{"formula": "G-phase Ti₆Ni₇Al₁₆", "xc": "r²SCAN", "avg. Bader charge (Ti) [e]": 1.08, "avg. Bader charge (Ni) [e]": -3.70, "avg. Bader charge (Al) [e]": 1.21}
{"formula": "LiMgPtSn", "sg": "F-43m", "xc": "r²SCAN", "avg. Bader charge (Li) [e]": 0.85, "avg. Bader charge (Mg) [e]": 1.59, "avg. Bader charge (Pt) [e]": -2.27, "avg. Bader charge (Sn) [e]": -0.18}
{"formula": "monoclinic In2 Sc3 Ti3", "sg": "Pm", "xc": "r²SCAN", "avg. Bader charge (Sc) [e]": 1.24, "avg. Bader charge (Ti) [e]": 0.12, "avg. Bader charge (In) [e]": -2.04}
{"formula": "monoclinic Fe2 S3 Se1", "sg": "Pm", "xc": "r²SCAN", "avg. Bader charge (Fe) [e]": 0.76, "avg. Bader charge (Se) [e]": -0.16, "avg. Bader charge (S) [e]": -0.46}
{"formula": "tetragonal Pd12 Sc1 Sn3", "sg": "P4/mmm", "xc": "r²SCAN", "avg. Bader charge (Sc) [e]": 1.67, "avg. Bader charge (Pd) [e]": -0.36, "avg. Bader charge (Sn) [e]": 0.88}
{"formula": "Heusler TbCu₂In", "xc": "r²SCAN", "avg. Bader charge (Tb) [e]": 1.43, "avg. Bader charge (Cu) [e]": -0.61, "avg. Bader charge (In) [e]": -0.21}
{"formula": "tetragonal B4 Ca2 Co1 Ru3", "sg": "P4̄m2", "xc": "r²SCAN", "avg. Bader charge (Ca) [e]": 1.45, "avg. Bader charge (Co) [e]": -0.10, "avg. Bader charge (Ru) [e]": -0.47, "avg. Bader charge (B) [e]": -0.35}
{"formula": "monoclinic C₅H₁₂ClN", "sg": "P2₁/c", "xc": "r2SCAN+rVV10", "avg. Bader charge (C) [e]": 0.03, "avg. Bader charge (H) [e]": 0.14, "avg. Bader charge (N) [e]": -1.13, "avg. Bader charge (Cl) [e]": -0.77}
{"formula": "monoclinic Au11 Ca1 Ge1", "sg": "C2/m", "xc": "r²SCAN", "avg. Bader charge (Ca) [e]": 1.55, "avg. Bader charge (Au) [e]": -0.19, "avg. Bader charge (Ge) [e]": 0.56}
{"formula": "orthorhombic Ir2 Ta1 Zr1", "sg": "Amm2", "xc": "r²SCAN", "avg. Bader charge (Zr) [e]": 1.73, "avg. Bader charge (Ta) [e]": 1.50, "avg. Bader charge (Ir) [e]": -1.61}
{"formula": "tetragonal Cu1 Pt2 Sn1", "sg": "P4/mmm", "xc": "r²SCAN", "avg. Bader charge (Pt) [e]": -0.66, "avg. Bader charge (Cu) [e]": 0.31, "avg. Bader charge (Sn) [e]": 1.01}
{"formula": "cubic F12 P4 Pt1", "sg": "I4̄3m", "xc": "r2SCAN+rVV10", "avg. Bader charge (Pt) [e]": -0.49, "avg. Bader charge (P) [e]": 2.58, "avg. Bader charge (F) [e]": -0.82}
{"formula": "triclinic F7 K2 N1", "sg": "P1̄", "xc": "r²SCAN", "avg. Bader charge (K) [e]": 0.91, "avg. Bader charge (N) [e]": 0.89, "avg. Bader charge (F) [e]": -0.39}
{"formula": "tetragonal Ga1 Rh2 Si1 Sr1", "sg": "P4/nmm", "xc": "r²SCAN", "avg. Bader charge (Sr) [e]": 1.38, "avg. Bader charge (Rh) [e]": -1.04, "avg. Bader charge (Ga) [e]": 0.25, "avg. Bader charge (Si) [e]": 0.44}
{"formula": "hexagonal scandium monoselenide", "sg": "P6₃/mmc", "xc": "r²SCAN", "avg. Bader charge (Sc) [e]": 1.52, "avg. Bader charge (Se) [e]": -1.52}
{"formula": "orthorhombic Al10 Co2 Y1", "sg": "Cmcm", "xc": "r²SCAN", "avg. Bader charge (Y) [e]": 1.52, "avg. Bader charge (Co) [e]": -3.52, "avg. Bader charge (Al) [e]": 0.55}